{"formula": "P4/nmm SrTiN2(001) on F-43m AlSb(100)", "xc": "r²SCAN+rVV10", "interfacial dipole shift [eV]": -2.92}